Computed values

compound & space group & theory & bulk modulus B [GPa] \\
\hline
AgAl3 & Pmmn & r2SCAN meta-GGA & 99 \\